First-principles data

LuTe (lutetium telluride) in P-6m2 by SCAN → cell volume V (2 atoms) 54.04 Å³, volume per atom 27.02 Å³
B4N3P in Cm by vdW-DF2 → cell volume V 121.6 Å³, number of atoms in the cell 16
TaV2Se2S4 in P3m1 by r2SCAN+rVV10 → cell volume V (Z = 1) 178.5 Å³
MoS2 (molybdenum sulfide) in P-6m2 by PET-OMat-S+D3(BJ) (machine-learned potential) → cell volume V (Z = 3) 161.1 Å³
Ag2Cu7 intermetallic in P-31m by GGA-PBEsol → cell volume V 113.7 Å³, number of formula units Z 1
Nb2AuB in Cmcm by r²SCAN → cell volume V 232.6 Å³, number of atoms in the cell 16
rhombohedral CrBr3 by SCAN → cell volume V (hexagonal axes, Z = 6) 665.5 Å³, volume per atom 27.73 Å³
Sb4Te3 in P-3m1 by r2SCAN+rVV10 → cell volume V (21 atoms) 675.8 Å³
Pb8S2Te5Se in P2/m by PET-OMAD-S (machine-learned potential) → cell volume V 492.2 Å³, number of atoms in the cell 16
YMoN2 (yttrium molybdenum nitride) in P-1 by r²SCAN → cell volume V 191.4 Å³, number of atoms in the cell 16, volume per atom 11.96 Å³
MoTeSe in P-3m1 by rev-vdW-DF2 → cell volume V (Z = 2) 137.3 Å³
Pd3AuH2 (palladium gold hydride) in Cmmm by r2SCAN+rVV10 → cell volume V (12 atoms) 133.7 Å³, volume per atom 11.14 Å³
RbBr (rubidium bromide) in R3m by PET-MAD-S 1.6 (machine-learned potential) → cell volume V (hexagonal axes) 498.7 Å³, number of formula units Z 6
NaAgBi2O4 (sodium silver bismuth oxide) in C2 by r²SCAN → cell volume V (16 atoms) 252.3 Å³
aragonite-type LaBO3 by r2SCAN+rVV10 → cell volume V 244.4 Å³, number of atoms in the cell 20, volume per atom 12.22 Å³
CsTb3Ni2Cu6Si6As2 in P-4m2 by r²SCAN → cell volume V 348.4 Å³, number of formula units Z 1